Calculated properties

With HSE06, we obtain for KRb3Ag4Se4 [I4mm] (+3.6% shear strain between [001] and [110]) an average nearest-neighbor distance of 3.005 angstrom, a minimum distance from K to its nearest neighbors of 3.370 angstrom and a maximum first-shell bond length around potassium of 3.468 angstrom.

Calculations on BiTaO4 [Pnc2] with HSE06 yield a computed VBM–CBM gap of 4.5 eV. Experimentally, BiTaO4 (phase not stated) has a band gap of 2.7 eV.

With r2SCAN+U shifted to the HSE06 gap, we obtain for monoclinic Ti2VO5(OH) [P21/c, monoclinic] a computed absorption onset energy minus bandgap of 0.20 eV, a direct absorption onset at α = 10 μm⁻¹ of 2.92 eV, an optical absorption coefficient for vertical transitions at a wavelength of 589 nm of 0.00 per μm and an ideal PCE at 0.5 μm absorber thickness (direct transitions only) of 10.0 %.

With r2SCAN+rVV10, we obtain for amorphous Al73La17Hf10 oxynitride with 29% N (remark: a learned potential made the glass) a mass per unit volume of 4.626 g/cm³, a Young's modulus E of 134.346 GPa, a cation coordination number (mean) of 4.829, a mean bond length ⟨d⟩ of 2.036 angstrom and a formation energy per atom of -2.760 eV/atom.